Calculated properties

When orthorhombic NiCrTiS4 [Imma] (temp. 300 K) is calculated with r2SCAN meta-GGA, the median MFP of heat-carrying phonons is 76 nm, the median group velocity of heat-carrying phonons is 3.1 km s⁻¹ and the median relaxation time of heat-carrying phonons is 21 ps.

We ran r2SCAN meta-GGA on orthorhombic LaCuZn3 [Cmcm] and found that its mean La Bader volume is 22.8 Å³, its mean Cu Bader volume is 17.9 Å³ and its mean Zn Bader volume is 17.7 Å³.